First-principles data

Ca2MgPd2 (Immm), (112) surface by PBEsol => surface formation energy 0.87 J/m^2
SrBi6O4(PO4)4 (P-1) by r2SCAN => elastic tensor component C24 -1.6 GPa, elastic tensor component C25 4.7 GPa, elastic tensor component C26 -4.5 GPa, elastic tensor component C34 -0.5 GPa, elastic tensor component C35 -2.9 GPa, elastic tensor component C36 7.3 GPa
UNiGe (Pnma) by r2SCAN => shear modulus G 58 GPa, modulus of elasticity 143 GPa
Ba3Zn5In2O11 (F-43m) by r2SCAN (remark: signs depend on the cell's orientation) => piezoelectric strain constant d14 6.7 pC/N
ordered Ga0.8Al0.2P0.8Sb0.2 (Imm2) by GFN1-xTB (tight binding) => K0 68 GPa
Zn(BF4)2 (C2/m) by r²SCAN+rVV10 => Zn 3d orbital occupancy per atom 10, mean energy of the filled zinc 3d states measured from the valence band edge -2.62 eV, B 2p orbital occupancy per atom 0.8, mean energy of the filled boron 2p states measured from the valence band edge -4.53 eV, F 2p orbital occupancy per atom 5.5, mean energy of the filled fluorine 2p states measured from the valence band edge -2.35 eV
D022 VPt3 (I4/mmm) by r2SCAN => density of states at the Fermi energy including spin-orbit interaction 0.75 per eV per atom, binding energy per atom relative to free atoms (SOC included) 5.52 eV per atom
C3H6O (P21/c) by HSE06+BSE => EB of the lowest-lying direct exciton 3.871 eV, lowest bright exciton energy 3.852 eV
NaLiY3Te2Se3 (R3m) by r²SCAN+rVV10 => shear modulus G 28 GPa, modulus of elasticity 71 GPa
PbZrO3 (R-3), free holes by r²SCAN + spin-orbit coupling => maximum S²σ/τ at room temperature for abs(S) ≥ 100 μV/K 6.2 ×10¹⁰ W/(m K² s)
Zr6Ge2B (P-62m) by r2SCAN => volume-normalised absorption cross-section of a small spherical particle in water over 400–700 nm 15 μm²/μm³, volume-normalised absorption cross-section of a small spherical particle in water over 700–1350 nm 3.7 μm²/μm³
Ti4Mn3Pd (P4/mmm), -1.6% strain applied along the [110] axis by PBEsol+DMFT => maximum PM-phase persistent d-shell moment 0.632 Bohr magnetons, largest instantaneous d-shell magnetic moment 2.066 Bohr magnetons, mass enhancement factor 1.447